In₄P₂AsN in R3m by GFN1-xTB (tight binding) → cell volume V (hexagonal axes) 586.4 Å³, number of formula units Z 3
AgIn2 in P4/mmm by LAK → cell volume V (3 atoms) 76.50 Å³
ScBi₂SbTe₆ in Pm by PET-OMAD-S+D3(BJ) (machine-learned potential) → cell volume V (10 atoms) 299.8 Å³
zincblende mercury telluride by Stillinger-Weber (force field) → cell volume V 269.6 Å³, number of atoms in the cell 8
Ru₂P₂Se in Pmn2₁ by r²SCAN+rVV10 → cell volume V (Z = 8) 610.4 Å³
niobium(V) oxide in Cmcm by DFT (PBEsol) → cell volume V (Z = 4) 391.2 Å³
Pt4In in Imma by HSE03 → cell volume V 324.3 Å³, number of formula units Z 4
AgNCS in P2₁/m by SevenNet-l3i5+D3(BJ) (machine-learned potential) → cell volume V (Z = 2) 146.7 Å³, volume per atom 18.34 Å³
Si₄CSnGe₂ in Cm by HSE06 hybrid DFT → cell volume V 311.4 Å³, number of atoms in the cell 16
BaHgAsF in P4/nmm by r2SCAN meta-GGA → cell volume V (8 atoms) 187.3 Å³, volume per atom 23.41 Å³
Bi2Te3SeCl8 in P1 by r²SCAN+D3(BJ) → cell volume V 443.3 Å³, number of atoms in the cell 14, volume per atom 31.67 Å³
LiRhF6 in R-3 by DFT (PBE) → cell volume V (hexagonal axes, Z = 3) 318.3 Å³
potassium gold indium iodide K₂AuInI₆ in P4/mmm by SevenNet-0 (machine-learned potential) → cell volume V 420.5 Å³, number of formula units Z 1, volume per atom 42.05 Å³
BaSiH₆ in R3̄m by r2SCAN meta-GGA → cell volume V (hexagonal axes) 267.8 Å³, number of formula units Z 3, volume per atom 11.16 Å³
Al3Nb3N8 in Pm by DFT (PBEsol) → cell volume V 185.5 Å³, number of formula units Z 1
yttrium copper fluoride YCuF₆ in R3̄ by DFT (PBEsol) → cell volume V (hexagonal axes) 333.5 Å³, number of formula units Z 3, volume per atom 13.90 Å³
Mg₂CuAl₃ intermetallic in P6₃/mmc by r2SCAN meta-GGA → cell volume V 201.8 Å³, number of formula units Z 2
Cs2CoS2F in P-3m1 by LDA+U → cell volume V (6 atoms) 121.3 Å³, volume per atom 20.21 Å³
antiperovskite Ca3SnO in Pm-3m by r2SCAN meta-GGA → cell volume V (Z = 1) 111.8 Å³, volume per atom 22.35 Å³
nickel germanide Ni₂Ge₃ in P3̄m1 by DFT (PBEsol) → cell volume V 71.74 Å³, number of formula units Z 1
ZrNi₂Zn₃ intermetallic in P6/mmm by DFT (PBEsol) → cell volume V 82.72 Å³, number of formula units Z 1
calcium tin oxide Ca₆Sn₂O in P3̄m1 by MACE-MPA-0 (machine-learned potential) → cell volume V 239.8 Å³, number of formula units Z 1
barium tin oxide Ba₅Sn₂O₉ in I4/mmm by r2SCAN meta-GGA → cell volume V 548.8 Å³, number of formula units Z 2, volume per atom 17.15 Å³
Ta2Ni12Si7 in P-3 by r2SCAN meta-GGA → cell volume V 248.4 Å³, number of atoms in the cell 21